Calculated properties

an optimally tuned hybrid (PBE-based, with a spin-orbit correction) predicts that Na2CdZnF6 (R3) has a calculated difference between the minimum direct gap and the fundamental gap with the optimally tuned hybrid functional of 0.06 eV.

an optimally tuned hybrid (PBE-based, with a spin-orbit correction) predicts that KCuSe (#194) has a calculated difference between the minimum direct gap and the fundamental gap with the optimally tuned hybrid functional of 0.00 eV.

an optimally tuned hybrid (PBE-based, with a spin-orbit correction) predicts that Pb2ZnWO6 (Cm) has a calculated difference between the minimum direct gap and the fundamental gap with the optimally tuned hybrid functional of 0.03 eV.

an optimally tuned hybrid (PBE-based, with a spin-orbit correction) gives NaLiBa2H6 (#225) a calculated difference between the minimum direct gap and the fundamental gap with the optimally tuned hybrid functional of 0.00 eV.

an optimally tuned hybrid (PBE-based, with a spin-orbit correction) predicts that TlI3 (#12) has a calculated difference between the minimum direct gap and the fundamental gap with the optimally tuned hybrid functional of 0.04 eV.

an optimally tuned hybrid (PBE-based, with a spin-orbit correction) predicts that Rb2AtI6Br (#1) has a calculated difference between the minimum direct gap and the fundamental gap with the optimally tuned hybrid functional of 0.14 eV.

an optimally tuned hybrid (PBE-based, with a spin-orbit correction) predicts that Ba2OTe (#129) has a calculated difference between the minimum direct gap and the fundamental gap with the optimally tuned hybrid functional of 0.00 eV.